Computed values

formula; space group; case; theory; result
In3Bi3Se3S5; P1; -; PET-OMAD-S (machine-learned potential); "shear modulus (Hill average) 10.89 GPa; Young's modulus (Hill average) 30.52 GPa; highest zone-centre vibration of the computed cell 272.6 cm⁻¹; energy of mixing from In3Bi3Se8 and In3Bi3S8 in the R-3m structure 4.969 meV/atom; Poisson's ratio (Hill average) 0.401; longitudinal speed of sound in a polycrystal 3.352 km/s"
titanium thallium indium nitride (Ti6TlInN2); P4/mmm; 1 + 1 superlattice; PET-OMat-S (machine-learned potential); "shear modulus (Hill average) 39.01 GPa; Young's modulus (Hill average) 107.0 GPa; Poisson's ratio (Hill average) 0.372; longitudinal speed of sound in a polycrystal 5.210 km/s; transverse speed of sound in a polycrystal 2.350 km/s; elastic Debye temperature 320.6 K"
calcium copper mercury phosphide (Ca3Cu2Hg2P4); P-3m1; -; PET-OMAD-S (machine-learned potential); "shear modulus (Hill average) 28.76 GPa; Young's modulus (Hill average) 75.26 GPa; elastic constant C11 149.3 GPa; elastic constant C12 47.68 GPa; elastic constant C13 34.36 GPa; elastic constant C33 84.19 GPa"
BaSrCaIn2Sb4; P21/m; 2 + 2 superlattice; MACE-MPA-0 (machine-learned potential); "shear modulus (Hill average) 11.69 GPa; Young's modulus (Hill average) 30.79 GPa; Poisson's ratio (Hill average) 0.317; longitudinal speed of sound in a polycrystal 2.848 km/s; transverse speed of sound in a polycrystal 1.475 km/s; elastic Debye temperature 152.2 K"